Within r²SCAN+rVV10, RbSiAsS4 (space group P21/m) is found to have an energy of formation of -0.78 eV per atom.
HfPtAg (space group I4mm) was studied in RPA@PBEsol (remark: doubtful: it includes the strain energy of another functional's geometry), where its energy of formation equals -0.69 eV per atom.
CsLiS (space group R-3m) was studied in PET-OMAD-S (machine-learned potential), where its energy of formation equals -1.08 eV per atom.
Ni₉Pd₂Pt (space group P4/mmm) was studied in DFT-r2SCAN, where its energy of formation equals -0.01 eV per atom.
Cs₃LaTe₂O₉ (space group P6₃/mmc) was studied in DFT-r2SCAN, where its energy of formation equals -1.92 eV per atom.
VCo₄Pt (space group P6/mmm) was studied in DFT-r2SCAN, where its energy of formation equals -0.09 eV per atom.
Within DFT-PBEsol, Na₂SeCl₂Br₄ (space group I4/m) is found to have an energy of formation of -0.95 eV per atom.
BaSrO₂ (space group P4/mmm) was studied in MS-B86bl, where its energy of formation equals -2.51 eV per atom.
Within r²SCAN-L, Cs₂Nb₂TeSSe₄ (space group P1) (remark: doubtful: it includes the strain energy of another functional's geometry) is found to have an energy of formation of -1.00 eV per atom.
Within DFT-r2SCAN, Sc₃PdSi₂ (space group Pnma) is found to have an energy of formation of -0.83 eV per atom.
PdNi₂Cu₂In (space group P3m1) was studied in DFT-r2SCAN, where its energy of formation equals -0.04 eV per atom.
LiMgP (space group R-3m) was studied in r²SCAN+D3(BJ), where its energy of formation equals -0.91 eV per atom.